{"compound": "Mg3Al6Pb2C5", "space_group": "P-3m1", "method": "r²SCAN+rVV10", "plasma frequency anisotropy (ωp,max − ωp,min) [eV]": 5.65}
{"compound": "Sr3Ni7Si4", "space_group": "P6_3/mmc, hexagonal", "method": "r²SCAN+rVV10", "plasma frequency anisotropy (ωp,max − ωp,min) [eV]": 5.87}